PBEsol run on ZrAlGe (space group P-62m) finished: cell volume = 156.0 Å³, number of atoms in the cell = 9
r²SCAN+rVV10 run on NiMo3Te3 (space group C2/m) finished: cell volume = 617.4 Å³, number of atoms in the cell = 28
PBE run on Mg4ZnO5 (space group I4/m) finished: cell volume = 194.6 Å³, number of formula units Z = 2
r2SCAN run on Ba2CuZn7 (space group P-4m2) finished: cell volume (10 atoms) = 216.2 Å³
PBEsol run on MgCdCl2 (space group C2/m) (remark: doubtful: it relaxed to a cell whose proportions differ from the given one's by over 8%) finished: cell volume = 210.3 Å³, number of formula units Z = 2
r2SCAN run on MnRuGa6 (space group Pmn21) finished: cell volume = 272.5 Å³, number of atoms in the cell = 16
LDA run on Sc2Se2Te (space group Immm) finished: cell volume = 248.6 Å³, number of formula units Z = 2
PET-OMAD-S (machine-learned potential) run on Mg6ZnO7 (space group Immm) finished: cell volume (Z = 2) = 264.0 Å³
r2SCAN run on Sc4Ni3Al16 (space group P4/mmm) finished: cell volume (23 atoms) = 374.0 Å³
PBE run on In6AlGaS8 (space group Amm2) finished: cell volume = 875.2 Å³, number of formula units Z = 2
rSCAN run on Fe2CoNi (space group P4/mmm) finished: cell volume (4 atoms) = 45.41 Å³
r²SCAN+U run on RbUV2O8 (space group P-3m1) finished: cell volume (12 atoms) = 227.3 Å³
HSE06 run on YCuMnGe2 (space group I-4m2) finished: cell volume = 179.5 Å³, number of formula units Z = 2
r2SCAN run on Mn2Ir3Pd2 (space group I4/mmm) finished: cell volume (Z = 2) = 200.2 Å³
r2SCAN run on Zr6Sb2N (space group C2/m) finished: cell volume (18 atoms) = 366.8 Å³
PBE+D3(BJ) run on CuSnO2 (space group P4mm) finished: cell volume = 61.57 Å³, number of atoms in the cell = 4
optB88-vdW run on V6WSi (space group Pm-3) finished: cell volume = 108.9 Å³, number of formula units Z = 1
PBEsol run on AuZn2 (space group Immm) finished: cell volume = 89.89 Å³, number of atoms in the cell = 6, volume per atom = 14.98 Å³
PBEsol run on TiNbMoPt (space group F-43m) finished: cell volume = 251.6 Å³, number of formula units Z = 4
r²SCAN0 run on ScAlN2 (space group P-4m2) finished: cell volume = 49.05 Å³, number of formula units Z = 1
r²SCAN+rVV10 run on Gd2IrTe (space group Pnma) finished: cell volume = 414.7 Å³, number of formula units Z = 4
mBEEF run on MgCdC2N4 (space group R-3m) finished: cell volume (hexagonal axes) = 294.3 Å³, number of atoms in the cell = 24
GAM run on CsMg2I5 (space group C2) finished: cell volume (Z = 2) = 787.5 Å³
PBEsol+D3 run on luzonite AlGa3As4 finished: cell volume = 181.8 Å³, number of formula units Z = 1
PET-MAD-S 1.6 (machine-learned potential) run on GaAlPSb (space group Pmm2) finished: cell volume = 98.03 Å³, number of atoms in the cell = 4, volume per atom = 24.51 Å³
r²SCAN+rVV10 run on Hg5Ga2Se8 (space group I-4m2) finished: cell volume (30 atoms) = 810.6 Å³, volume per atom = 27.02 Å³
PBEsol run on NaSnS2 (space group Fd-3m) finished: cell volume = 1373 Å³, number of atoms in the cell = 64
r2SCAN run on K4Na2PSb (space group P-6m2) finished: cell volume = 271.6 Å³, number of formula units Z = 1, volume per atom = 33.95 Å³
PET-OMat-S (machine-learned potential) run on In3GaAlN5 (space group R3m) finished: cell volume (hexagonal axes, 30 atoms) = 422.9 Å³
r²SCAN+rVV10 run on CaGe3Te4 (space group Pm-3m) finished: cell volume (8 atoms) = 223.3 Å³
r2SCAN run on Sc2CoSn6 (space group Cmmm) finished: cell volume = 401.2 Å³, number of atoms in the cell = 18
r²SCAN+rVV10 run on rhombohedral AgSbTe2 finished: cell volume (hexagonal axes, 12 atoms) = 333.6 Å³, volume per atom = 27.80 Å³